Calculated properties

- orthorhombic Zn2SiO5 (Imm2): r2SCAN mean phonon frequency (Zn) 187 cm-1, mean phonon frequency (Si) 597 cm-1, mean phonon frequency (O) 484 cm-1
- trigonal Ga2Rh2MgSr (P-3m1): r2SCAN width of hyperbolic range 0.00 eV, mean interband ε2 from 800 to 2500 nm 34